DFT results

Task: estimate the PET-OMAD-S (machine-learned potential) result for Al$_{3}$In$_{3}$N$_{4}$Sb$_{2}$ [#156].
Answer: unit-cell volume 214.0 Å³ and number of formula units Z 1

Task: estimate the DFT-PBEsol result for CrFeSi2 [Fm-3m].
Answer: volume of the unit cell 174.4 Å³ and number of formula units Z 4

Task: estimate the PET-MAD-S 1.6+D3(BJ) (machine-learned potential) result for AsBa$_{4}$FSe$_{2}$ [#10].
Answer: unit-cell volume 271.6 Å³ and number of formula units Z 1

Task: estimate the DFT-r2SCAN result for Ba$_{4}$RhO$_{6}$ (barium rhodium oxide) [#167].
Answer: unit cell volume (hexagonal axes) 1145 Å³ and number of formula units Z 6

Q: What does DFT-PBEsol give for Ag$_{2}$STe [#36]?
A: The volume of the unit cell is 377.7 Å³, the number of formula units Z is 4 and the volume per atom is 23.60 Å³.

Task: estimate the optB88-vdW result for HfTaZn$_{2}$ intermetallic [#123].
Answer: unit cell volume (Z = 1) 66.62 Å³

Task: estimate the SevenNet-l3i5 (machine-learned potential) result for BeHgZn2Te4 [P-4m2].
Answer: conventional cell volume (Z = 1) 237.0 Å³

Task: estimate the DFT-r2SCAN result for Ti$_{2}$TaMoC$_{4}$ (titanium tantalum molybdenum carbide) [#194].
Answer: unit cell volume (16 atoms) 165.9 Å³